First-principles data

1. WNbTa2C3 (R3m), point defect Ti_Nb, sublattice concentration 1/4: HISS mean density of states in a window of roughly ±0.4 eV centred on EF 0.272 states/eV per atom
2. ZrNiPt2 (P4/mmm): r2SCAN mean Bader basin volume V_Bader of Zr 11.6 Å^3, mean Bader basin volume V_Bader of Ni 12.0 Å^3, mean Bader basin volume V_Bader of Pt 18.6 Å^3
3. MoV2Ge2 (P4/mbm): r2SCAN B0 192 GPa
4. Ga4Pt2ScY (Amm2): r2SCAN bare plasma frequency ωpl 4.23 eV, Fermi velocity vF (rms) 5.84 ×10⁵ m/s, ρλ 17.0 ×10⁻¹⁶ Ω m², lowest plasma frequency ωp 3.57 eV, largest principal value of ωp 4.97 eV, ρλ product along the best axis 12.2 ×10⁻¹⁶ Ω m²
5. MgIr2Ga2 (P4/mbm): r2SCAN DOS at EF 0.22 per eV per atom
6. AlRu3La3 (Cmcm): r2SCAN bare plasma frequency ωpl 3.07 eV, Fermi velocity vF (rms) 3.65 ×10⁵ m/s, ρλ 20.5 ×10⁻¹⁶ Ω m², lowest plasma frequency ωp 2.37 eV, largest principal value of ωp 4.03 eV, ρλ product along the best axis 11.9 ×10⁻¹⁶ Ω m²
7. CoRh12Pt3 (P4/mmm): r2SCAN N(EF) including spin-orbit coupling 1.29 per eV per atom, E_coh with spin-orbit coupling 5.21 eV atom⁻¹
8. Co2Ni5Ir2 (P-1): r2SCAN DOS at EF 1.02 per eV per atom
9. Mg3SnS4 (P4/mmm), +3.6% shear strain between [100] and [001]: CHGNet 0.3.0 (machine-learned potential) lowest optical-branch frequency at the BZ center (negative for an imaginary mode) -25.13 cm-1
10. InZr7 (Fm-3m): r2SCAN lightness (L*) 77, redness (a*) 2, CIELAB b* (+ yellow, − blue) 1, C* value in CIELAB color space 2
11. KNaSO4 (P3m1): r2SCAN shortest S–O distance 1.46 Å, shortest Na–O distance 2.29 Å, shortest K–O distance 2.56 Å
12. SiC, Pt migration by the interstitial mechanism, 3C, charge 0: RPA+ on HSE06's orbitals (remark: this method missed its lab check) migration barrier in all three dimensions 2.26 eV